Calculated properties

Formula  Space group  Theory  Result
NaKTeCl6  P312  r²SCAN+rVV10  electric field gradient (EFG) Vzz at potassium nuclei -0.177 ×10²¹ V/m²; asymmetry parameter of the electric field gradient at K 0.00; abs(CQ) for K 0.258 MHz; highest K NQR frequency 0.129 MHz; electric field gradient (EFG) Vzz at sodium nuclei 0.24 ×10²¹ V/m²; asymmetry parameter of the electric field gradient at Na 0.00
Mn3OF5  P-1  r²SCAN+U  electric field gradient (EFG) Vzz at oxygen nuclei -9.69 ×10²¹ V/m²; asymmetry parameter of the electric field gradient at O 0.46; abs(CQ) for O 6.00 MHz; highest O NQR frequency 1.73 MHz
PtFe2Ba4O10  Cmce  r²SCAN+U  electric field gradient (EFG) Vzz at iron nuclei -2.51 ×10²¹ V/m²; asymmetry parameter of the electric field gradient at Fe 0.21
Ni5Al  C2/m  DFT-r2SCAN  electric field gradient (EFG) Vzz at aluminum nuclei -0.24 ×10²¹ V/m²; asymmetry parameter of the electric field gradient at Al 0.44; abs(CQ) for Al 0.844 MHz; highest Al NQR frequency 0.244 MHz
rhombohedral ScF3  R-3c  DFT-r2SCAN  electric field gradient (EFG) Vzz at scandium nuclei -0.032 ×10²¹ V/m²; asymmetry parameter of the electric field gradient at Sc 0.00; abs(CQ) for Sc 0.173 MHz; highest Sc NQR frequency 0.037 MHz; electric field gradient (EFG) Vzz at fluorine nuclei 5.69 ×10²¹ V/m²; asymmetry parameter of the electric field gradient at F 0.03
NaClO2·3H2O  P-1  r²SCAN+rVV10  electric field gradient (EFG) Vzz at sodium nuclei 0.46 ×10²¹ V/m²; asymmetry parameter of the electric field gradient at Na 0.90; abs(CQ) for Na 1.16 MHz; highest Na NQR frequency 0.654 MHz; electric field gradient (EFG) Vzz at chlorine nuclei -52.8 ×10²¹ V/m²; asymmetry parameter of the electric field gradient at Cl 0.47
InAu2Te4  I41/amd  r²SCAN+rVV10  electric field gradient (EFG) Vzz at indium nuclei -7.33 ×10²¹ V/m²; asymmetry parameter of the electric field gradient at In 0.00; abs(CQ) for In 137 MHz; highest In NQR frequency 22.8 MHz; electric field gradient (EFG) Vzz at tellurium nuclei -25.2 ×10²¹ V/m²; asymmetry parameter of the electric field gradient at Te 0.57
Mg5Li3GeSb3  R3m  DFT-r2SCAN  electric field gradient (EFG) Vzz at germanium nuclei -3.21 ×10²¹ V/m²; asymmetry parameter of the electric field gradient at Ge 0.00; abs(CQ) for Ge 15.2 MHz; highest Ge NQR frequency 2.53 MHz
Sn3Ga2La3  Cmcm  DFT-r2SCAN  electric field gradient (EFG) Vzz at gallium nuclei 4.28 ×10²¹ V/m²; asymmetry parameter of the electric field gradient at Ga 0.53; abs(CQ) for Ga 17.7 MHz; highest Ga NQR frequency 9.26 MHz
PdPt3Cu2  Fddd  DFT-r2SCAN  electric field gradient (EFG) Vzz at palladium nuclei 1.50 ×10²¹ V/m²; abs(CQ) for Pd 24.0 MHz; highest Pd NQR frequency 6.54 MHz; electric field gradient (EFG) Vzz at copper nuclei -0.85 ×10²¹ V/m²; asymmetry parameter of the electric field gradient at Cu 0.89
Sn2CuPd4Ca  R-3m  DFT-r2SCAN  electric field gradient (EFG) Vzz at calcium nuclei -1.16 ×10²¹ V/m²; asymmetry parameter of the electric field gradient at Ca 0.00; abs(CQ) for Ca 1.14 MHz; highest Ca NQR frequency 0.244 MHz; electric field gradient (EFG) Vzz at copper nuclei -1.38 ×10²¹ V/m²; asymmetry parameter of the electric field gradient at Cu 0.00
Rb8I3BrCl4  R-3m  r²SCAN+rVV10  electric field gradient (EFG) Vzz at iodine nuclei 3.50 ×10²¹ V/m²; asymmetry parameter of the electric field gradient at I 0.44; abs(CQ) for I 58.2 MHz; highest I NQR frequency 16.8 MHz; electric field gradient (EFG) Vzz at bromine nuclei 2.64 ×10²¹ V/m²; asymmetry parameter of the electric field gradient at Br 0.00